First-principles data

We ran r2SCAN on Ag15AuIn4 (P4/mmm) and found that its small-sphere absorption in water over the 400–700 nm range is 22 μm²/μm³ and its small-sphere absorption in water over the 700–1350 nm range is 1.3 μm²/μm³. When Ta5GaAlSn (Fmmm) is calculated with r2SCAN, the small-sphere absorption in water over the 400–700 nm range is 12 μm²/μm³ and the small-sphere absorption in water over the 700–1350 nm range is 4.7 μm²/μm³. When MgCu6Al8 (R-3) is calculated with r2SCAN, the small-sphere absorption in water over the 400–700 nm range is 8.6 μm²/μm³ and the small-sphere absorption in water over the 700–1350 nm range is 5.8 μm²/μm³. When Al5La2Zn12 (#166) is calculated with r2SCAN, the small-sphere absorption in water over the 400–700 nm range is 8.9 μm²/μm³ and the small-sphere absorption in water over the 700–1350 nm range is 3.0 μm²/μm³. We ran r2SCAN on GdTl (P4/mmm) and found that its small-sphere absorption in water over the 400–700 nm range is 15 μm²/μm³ and its small-sphere absorption in water over the 700–1350 nm range is 6.5 μm²/μm³. We ran r2SCAN on AsBaFRh (#129) and found that its small-sphere absorption in water over the 400–700 nm range is 14 μm²/μm³ and its small-sphere absorption in water over the 700–1350 nm range is 11 μm²/μm³. We ran r2SCAN on AlMg5Rh6 (#71) and found that its small-sphere absorption in water over the 400–700 nm range is 24 μm²/μm³ and its small-sphere absorption in water over the 700–1350 nm range is 6.6 μm²/μm³. When GaMnNiRh (#216) is calculated with r2SCAN, the small-sphere absorption in water over the 400–700 nm range is 18 μm²/μm³ and the small-sphere absorption in water over the 700–1350 nm range is 7.6 μm²/μm³.